{"formula": "ScGaAl2N4", "sg": "Pm", "xc": "DFT-PBEsol", "unit cell volume (8 atoms) [Å³]": 92.30}
{"formula": "Cu2CdSnS3Se", "sg": "P1", "xc": "DFT-PBEsol", "unit cell volume [Å³]": 172.2, "number of atoms in the cell": 8, "volume per atom [Å³]": 21.53}